- YbPd2SiP in I4mm: r²SCAN mean Bader atomic volume of ytterbium 15.2 Å3, mean Bader atomic volume of palladium 17.8 Å3, mean Bader atomic volume of silicon 12.6 Å3, mean Bader atomic volume of phosphorus 19.6 Å3
- NbWS5 in P21/m, on the lattice of NbWSe5: rev-vdW-DF2 DOS near EF (about ±0.4 eV) 0.184 states/eV per atom
- Al2NP in Pmm2: HSE06 (remark: doubtful: it includes the strain energy of another functional's geometry) E_f -0.84 eV/atom
- BaYPuO6 in P-31c: HSE06 calculated Eg 3.23 eV
- Cu2CdHfSe2Te2 in Fmm2: r²SCAN min. optical phonon freq. at Γ (imag. as negative) 40.90 1/cm
- Sr3YbRhO6 in R-3c: r²SCAN magnetic moment per atom 0.00 μB per atom
- interface between Ta(110) and C(110) (diamond type): r²SCAN+rVV10 film–substrate separation 1.85 Å
- indium gallium zinc oxide in P2/m, W-on-In substitution next to a F-on-O substitution, compositionally ordered alloy: PBE0 (remark: F_O–W_In(+4) may not be converged; W_In(+3) may not be converged) Eb (F_{O}⁺ + W_{In}³⁺ ⇌ (F_{O}-W_{In})⁴⁺, positive if bound) -0.92 eV
- film of Fm-3m Co(111) on R3c Ag3AsS3(11-20): r²SCAN+rVV10 with HSE06 band edges (remark: this method failed a lab check: a barrier's change between two metals on one substrate) Schottky barrier height for electrons 0.713 eV, Schottky barrier height for holes 1.06 eV
- YZrRu6B4 in Pmmm: r²SCAN density of states at the Fermi level 0.73 per eV per atom
- MnH2CPO6 in C2/m: r²SCAN+U Mn 3d orbital occupancy per atom 5.2, Mn 3d-band center vs. VBM (occupied states) -1.79 eV, H 1s orbital occupancy per atom 0.4, H 1s-band center vs. VBM (occupied states) -8.92 eV, C 2p orbital occupancy per atom 1.8, C 2p-band center vs. VBM (occupied states) -7.05 eV
- sodium zinc orthosilicate in Pna21: r²SCAN F_vib(50 K) 71 meV per atom, F_vib(100 K) 69 meV per atom, F_vib(200 K) 59 meV per atom, F_vib(298 K) 42 meV per atom, F_vib(600 K) -47 meV per atom, F_vib(1000 K) -218 meV per atom
- BaPd5P3 in Cmcm: r²SCAN hyperbolic spectral bandwidth Δ(ħω) 0.00 eV, interband ε2 averaged over 800–2500 nm 32
- Co2PdGa3 in P4/mmm: r²SCAN + SOC magnetic polarization J (spin only) 0.24 T
- P63/mmc C(0001) on Fm-3m SrCl2(111): r²SCAN+rVV10 (remark: this method failed a lab check: work of separation) work of separation per unit area 0.218 J/m^2
- KFe2Mo2O10H3 in C2/m: HSE06 maximum absolute local magnetic moment on Fe (atomic-sphere integration) 3.45 μ_B
- CaLaC in R3m: r²SCAN E_f -0.10 eV/atom
- Mg3Ni2Rh in P-3m1: r²SCAN ε2^inter(3 eV) 8.0, ε2^inter(5 eV) 4.0
- VIrSi in F-43m: r²SCAN calculated minimum direct band gap with spin-orbit coupling 1.05 eV
- BaSrYBiO6 in F-43m: r²SCAN CBM effective mass 0.50 m_0
- CsMg4BiSb2 in P4/mmm: r²SCAN+rVV10 E above hull 16 meV per atom, cohesive energy 2.60 eV/atom, density ρ 4.38 g cm⁻³, formation energy E_f calculated with spin–orbit coupling (SOC) -0.564 eV/atom
- BiNi2Te2 in R-3m: r²SCAN+rVV10 density of states at the Fermi level 0.70 per eV per atom
- RaGa2Te4 in I422: r²SCAN+rVV10 electric field gradient Vzz at Ra 7.04 ×10²¹ V/m², radium electric field gradient (EFG) asymmetry parameter 0.00, electric field gradient Vzz at Ga 0.79 ×10²¹ V/m², gallium electric field gradient (EFG) asymmetry parameter 0.41, absolute value of eQV_zz/h at the gallium nucleus 3.28 MHz, frequency of the uppermost Ga NQR line 1.68 MHz
- Mg2Al17 in R-3m: r²SCAN pressure coefficient of the highest-frequency mode 9.1 cm-1/GPa, mode Grüneisen parameter γ of the highest optical phonon 1.48, minimum of −∂ln ωi/∂ln V over modes with ωi ≥ 50 cm-1 -2.7, K 71 GPa